First-principles data

SrMnBi2 (I4/mmm) | r2SCAN+rVV10 | shear modulus μ 27.3 GPa | Young's modulus of elasticity 66.3 GPa | Poisson's coefficient ν 0.22 | ρ_calc 7.78 g cm⁻³ | incompressibility K 37.1 GPa | universal elastic anisotropy (A_U) 0.45